Within DFT (r2SCAN), Fe3ZnC [R-3m] is found to have a root mean square atomic displacement (Fe, ∥ c, 298 K) of 0.070 angstrom, an rms displacement of Fe perpendicular to c at 298 K of 0.071 angstrom, a root mean square atomic displacement (Zn, ∥ c, 298 K) of 0.091 angstrom, an rms displacement of Zn perpendicular to c at 298 K of 0.075 angstrom, a root mean square atomic displacement (C, ∥ c, 298 K) of 0.062 angstrom and an rms displacement of C perpendicular to c at 298 K of 0.064 angstrom.
Within DFT (r2SCAN), ZnIrTeO6 [P-31c] is found to have a root mean square atomic displacement (O, ∥ c, 298 K) of 0.080 angstrom and an rms displacement of O perpendicular to c at 298 K of 0.074 angstrom.
orthorhombic perovskite NaTaO3 [Pnma] was studied in DFT (r2SCAN), where its RMS atomic displacement (Na, a axis, 298 K) equals 0.124 angstrom, its RMS atomic displacement (Na, b axis, 298 K) equals 0.118 angstrom, its root mean square atomic displacement (Na, ∥ c, 298 K) equals 0.108 angstrom, its RMS atomic displacement (Ta, a axis, 298 K) equals 0.059 angstrom, its RMS atomic displacement (Ta, b axis, 298 K) equals 0.063 angstrom and its root mean square atomic displacement (Ta, ∥ c, 298 K) equals 0.060 angstrom.
Within DFT (r2SCAN), Ba2CaMgAl2F14 [C2/c] is found to have an RMS atomic displacement (Ba, a axis, 298 K) of 0.089 angstrom, an RMS atomic displacement (Ba, b axis, 298 K) of 0.097 angstrom, a root mean square atomic displacement (Ba, ∥ c, 298 K) of 0.097 angstrom, an RMS atomic displacement (Ca, a axis, 298 K) of 0.094 angstrom, an RMS atomic displacement (Ca, b axis, 298 K) of 0.088 angstrom and a root mean square atomic displacement (Ca, ∥ c, 298 K) of 0.079 angstrom.